crystal; space group; method; result
Ca₂SeF₂; P-3m1; DFT (LDA); "volume of the unit cell 85.87 Å³; number of atoms in the cell 5"
NaInClBr; P4mm; vdW-DF-cx; "volume of the unit cell 103.9 Å³; number of atoms in the cell 4"
Nb₂VW₃; P4/mmm; r2SCAN+SOC; "volume of the unit cell (6 atoms) 96.14 Å³; volume per atom 16.02 Å³"
Hf4SnPN2; P-6m2; DFT-HSE06; "volume of the unit cell (Z = 1) 125.0 Å³; volume per atom 15.62 Å³"
KClO4; Pnma; r2SCAN+rVV10; volume of the unit cell (Z = 4) 343.7 Å³
Ti₃IrN; Pm-3m; DFT-r2SCAN; "volume of the unit cell 67.25 Å³; number of formula units Z 1"
PdNiGe; P4/nmm; DFT-r2SCAN; "volume of the unit cell 81.07 Å³; number of formula units Z 2"
RaHg2P2; P-3m1; DFT-r2SCAN; "volume of the unit cell 135.0 Å³; number of formula units Z 1; volume per atom 27.01 Å³"